Al9Cu3Na (space group C2/m) / r²SCAN, with a core hole / mean Al 2p3/2 BE (with core hole) 72.71 eV / span of 2p3/2 XPS binding energies over all aluminum sites 0.18 eV